compound & symmetry & case & theory & result \\
\hline
Rb4TeSSe4 & Cm & - & r²SCAN & volume per atom 35.1 Å³ per atom \\
Na$_4$CdPt$_3$O$_8$ (sodium cadmium platinum oxide) & No. 12 & - & r²SCAN & volume per atom 12.2 Å³ per atom \\
KNaTl2Br8 & I-4 & - & r²SCAN+rVV10 & principal EFG component V$_{zz}$ at the K site 0.21 ×10²¹ V/m²; electric field gradient asymmetry η at the potassium nucleus 0.00; unsigned quadrupole coupling constant (QCC) of K 0.311 MHz; highest K NQR frequency 0.155 MHz; principal EFG component V$_{zz}$ at the Na site 0.21 ×10²¹ V/m²; electric field gradient asymmetry η at the sodium nucleus 0.00 \\
Ta-Ru compound TaRu$_5$ & No. 65 & - & MACE-MPA-0 (machine-learned potential) & G$_H$ 145.5 GPa; Hill Young's modulus E$_H$ 371.3 GPa; Hill-averaged Poisson ratio 0.276; longitudinal sound velocity v$_l$ (polycrystalline) 6.033 km/s; v$_t$ (polycrystal) 3.356 km/s; θ$_D$ from elastic constants 454.2 K \\
Nb$_3$VS$_8$ (niobium vanadium sulfide) & No. 166 & - & r²SCAN+rVV10 & volume per atom 19.8 Å³ per atom \\
Mg3Al2N4 & C2/c & electrons & r²SCAN + spin-orbit coupling & peak relaxation-time-normalized power factor at 300 K 2.2 ×10¹⁰ W/(m K² s); peak relaxation-time-normalized power factor at 600 K 6.1 ×10¹⁰ W/(m K² s); peak relaxation-time-normalized power factor at 900 K 11 ×10¹⁰ W/(m K² s) \\
CaAgP (calcium silver phosphide) & No. 129 & - & r²SCAN & energy separation between the two highest valence bands 0.00 eV \\
MgMnGaO4 & P4122 & - & r²SCAN+U & oxygen 2p occupation number per atom 5.1; centroid of the occupied O 2p PDOS (E$_{VBM}$ = 0) -3.50 eV \\